formula	symmetry	theory	average volume per atom [A^3/atom]
BaZn$_2$O$_3$	Immm	r²SCAN	13.4